crystal	symmetry	system	functional	electronic heat capacity coefficient [mJ/(mol K²)]	expt.
Zr2PdAl	P4/mmm	(110) surface, 4.2 Å film	PBEsol+DMFT	13.748	-
PdAgO2	R-3m	-	PBEsol+DMFT	19.288	-
NiIrPt	Imma, no. 74	4.5 GPa	PBEsol+DMFT	13.089	-
hcp Co	P63/mmc	-	PBEsol+DMFT	13.65	Sommerfeld coefficient = 4.73 mJ/(mol K²) (low-temperature specific heat)